Computed values

Within PBEsol+DMFT, Mn3AuN (space group P-4m2, tetragonal) is found to have a highest long-lived on-site d-electron moment in the paramagnetic (PM) phase of 3.593 Bohr magnetons and a largest equal-time local magnetic moment of any d shell of 3.749 Bohr magnetons.
Within PBEsol+DMFT, Ta2Mo (space group Cmcm, orthorhombic) is found to have a highest long-lived on-site d-electron moment in the paramagnetic (PM) phase of 0.000 Bohr magnetons, a largest equal-time local magnetic moment of any d shell of 1.712 Bohr magnetons and a ratio of the quasiparticle effective mass to the band mass of 1.031.
Within PBEsol+DMFT, L12 Ni3In is found to have a highest long-lived on-site d-electron moment in the paramagnetic (PM) phase of 0.196 Bohr magnetons and a largest equal-time local magnetic moment of any d shell of 1.000 Bohr magnetons.
Within PBEsol+DMFT, neutral O in an interstitial position in RuI3 (space group P63/mcm, hexagonal) (24-atom host supercell) (remark: doubtful: the cells may differ in a second way, such as a distortion that only some of them made, so their differences needn't come from the stated change) is found to have a highest long-lived on-site d-electron moment in the paramagnetic (PM) phase of 0.219 Bohr magnetons.
Within PBEsol+DMFT, V2CrRuN4 (space group P3m1, trigonal) (-3.6% axial strain in the [1-100] direction) is found to have a highest long-lived on-site d-electron moment in the paramagnetic (PM) phase of 0.216 Bohr magnetons, a largest equal-time local magnetic moment of any d shell of 1.878 Bohr magnetons and a ratio of the quasiparticle effective mass to the band mass of 1.279.
Within PBEsol+DMFT, Ruddlesden–Popper Sr3V2O7 (space group I4/mmm) is found to have a highest long-lived on-site d-electron moment in the paramagnetic (PM) phase of 0.462 Bohr magnetons, a largest equal-time local magnetic moment of any d shell of 1.576 Bohr magnetons and a ratio of the quasiparticle effective mass to the band mass of 1.722.
hcp Co (space group P63/mmc, hexagonal) (-2% axial strain in the [1-100] direction) was studied in PBEsol+DMFT, where its highest long-lived on-site d-electron moment in the paramagnetic (PM) phase equals 0.625 Bohr magnetons, its largest equal-time local magnetic moment of any d shell equals 1.578 Bohr magnetons and its ratio of the quasiparticle effective mass to the band mass equals 1.992.
Within PBEsol+DMFT, HfZrVSe6 (space group P312, trigonal) is found to have a highest long-lived on-site d-electron moment in the paramagnetic (PM) phase of 1.345 Bohr magnetons, a largest equal-time local magnetic moment of any d shell of 2.095 Bohr magnetons and a ratio of the quasiparticle effective mass to the band mass of 2.139.
Pd4Ni (space group C2/m, monoclinic) was studied in PBEsol+DMFT, where its highest long-lived on-site d-electron moment in the paramagnetic (PM) phase equals 0.730 Bohr magnetons and its largest equal-time local magnetic moment of any d shell equals 1.074 Bohr magnetons.
Within PBEsol+DMFT, Pd2PtFe5 (space group Cmmm, orthorhombic) is found to have a highest long-lived on-site d-electron moment in the paramagnetic (PM) phase of 2.607 Bohr magnetons and a largest equal-time local magnetic moment of any d shell of 2.816 Bohr magnetons.
Within PBEsol+DMFT, LaCr12 (space group I4/mmm) is found to have a highest long-lived on-site d-electron moment in the paramagnetic (PM) phase of 0.362 Bohr magnetons, a largest equal-time local magnetic moment of any d shell of 2.105 Bohr magnetons and a ratio of the quasiparticle effective mass to the band mass of 1.341.
RuPtO4 (space group Cmmm, orthorhombic) (pressure: 6 GPa) was studied in PBEsol+DMFT, where its highest long-lived on-site d-electron moment in the paramagnetic (PM) phase equals 1.208 Bohr magnetons and its largest equal-time local magnetic moment of any d shell equals 1.815 Bohr magnetons.